DFT results

r2SCAN, intrinsic part, bands filled at 300 K predicts that Ta9IrSb2 [P42/mmc] has an intrinsic spin Hall conductivity calculated with r²SCAN of -1071 ħ/e S/cm and a collinear spin Hall conductivity from r2SCAN with spins parallel to the spin current of 219 ħ/e S/cm.